Calculated properties

Calculations on orthorhombic mercury oxide with r²SCAN yield a conventional cell volume of 133.9 Å³ and a number of formula units Z of 4.
With PET-OMat-S (machine-learned potential), we obtain for Li2BaBiP [I4mm] a volume of the conventional unit cell of 248.9 Å³ and a number of atoms in the cell of 10.
With HSE, we obtain for Ba2CoPtN [P4/mmm] a volume of the conventional unit cell of 116.7 Å³, a number of formula units Z of 1 and a volume per atom of 23.33 Å³.
Calculations on spinel CdGa2O4 [Fd-3m] with AM05 yield a conventional cell volume of 652.7 Å³ and a number of atoms in the cell of 56.
With MACE-MPA-0 (machine-learned potential), we obtain for L12 TiPt3 a unit cell volume (4 atoms) of 61.31 Å³.
With r²SCAN, we obtain for Ca2NiS [Cmcm] a conventional cell volume of 369.1 Å³ and a number of atoms in the cell of 16.
Calculations on PbMgO2 [P4/nmm] with AM05 yield a unit-cell volume (8 atoms) of 120.0 Å³ and a volume per atom of 15.00 Å³.
Calculations on protactinium(IV) oxide [Fm-3m] with SevenNet-l3i5 (machine-learned potential) yield a volume of the unit cell of 163.5 Å³ and a number of formula units Z of 4.